{"formula": "TaNi2Si2", "sg": "I4/mmm", "xc": "DFT (LDA)", "unit cell volume (Z = 2) [Å³]": 123.7, "volume per atom [Å³]": 12.37}